| formula | symmetry | system | theory | remark | result |
|---|---|---|---|---|---|
| orthorhombic CaCu2 | Imma | - | MACE-MPA-0 (machine-learned potential) | - | lowest optical phonon at the zone centre (negative if imaginary) 91.95 cm⁻¹ |
| tetragonal KTaP2 | I-42d | - | r²SCAN | - | lowest optical phonon at the zone centre (negative if imaginary) 33.80 cm⁻¹ |
| trigonal TiPtS3Te | P3m1 | cell parameters taken from ZrPtS3Te | r²SCAN+D3(BJ) | doubtful | lowest optical phonon at the zone centre (negative if imaginary) -36.12 cm⁻¹ |
| hexagonal CaYPd4Zn2 | P-6m2 | - | PBEsol | - | lowest optical phonon at the zone centre (negative if imaginary) 59.16 cm⁻¹; resistivity from phonons at 300 K (in the basal plane) 9.996 μΩ cm; resistivity from phonons at 300 K (along c) 21.07 μΩ cm; electron-phonon coupling constant λ 0.232; electrons' mean free path at 300 K 11.74 nm |
| Cd4S3Te | Cm | -0.5% uniaxial strain along [100] | Stillinger-Weber (force field) | - | lowest optical phonon at the zone centre (negative if imaginary) 74.55 cm⁻¹ |
| cubic lanthanum iron oxide | - | - | PBEsol | doubtful | lowest optical phonon at the zone centre (negative if imaginary) 113.3 cm⁻¹ |
| orthorhombic SrCa2Ga4 | Immm | - | HSEsol | - | lowest optical phonon at the zone centre (negative if imaginary) 70.60 cm⁻¹ |
| tetragonal Ba2LaO3F | P4/nmm | - | SevenNet-l3i5+D3(BJ) (machine-learned potential) | - | lowest optical phonon at the zone centre (negative if imaginary) -101.7 cm⁻¹ |
| rhombohedral ordered Ge0.375Si0.625 | R3m | uniaxially strained by -1.6% along [0001] | PBEsol | - | lowest optical phonon at the zone centre (negative if imaginary) 57.23 cm⁻¹ |
| trigonal rubidium tellurite (Rb2TeO3) | P321 | biaxial ε∥ = -1.5%, (0001) plane | r²SCAN | - | lowest optical phonon at the zone centre (negative if imaginary) 62.26 cm⁻¹ |
| cubic Gd3ScO | Pm-3m | biaxial ε∥ = -1.2%, (001) plane | PBEsol | not the ground state | lowest optical phonon at the zone centre (negative if imaginary) 98.45 cm⁻¹ |
| Ba4Tl3InBi4 | Cm | on the lattice of Ba4Tl3InSb4 | r²SCAN | - | lowest optical phonon at the zone centre (negative if imaginary) 34.02 cm⁻¹ |
| tetragonal SrTiPt2Ga | I-4m2 | -1.5% (001) biaxial strain, out-of-plane dimension fixed | r²SCAN | - | lowest optical phonon at the zone centre (negative if imaginary) 97.16 cm⁻¹ |
| orthorhombic ordered Ba0.5Sr0.25Ca0.25 | Pmmm | - | PBEsol | - | lowest optical phonon at the zone centre (negative if imaginary) 26.30 cm⁻¹; electron-phonon coupling constant λ 0.285; electrons' mean free path at 300 K 7.338 nm |
| trigonal ordered Si0.5Sn0.5 | P3m1 | - | PET-OMat-S (machine-learned potential) | - | lowest optical phonon at the zone centre (negative if imaginary) 40.64 cm⁻¹ |
| CdHg4SeTe4 | R3m | - | r²SCAN | - | lowest optical phonon at the zone centre (negative if imaginary) 15.95 cm⁻¹ |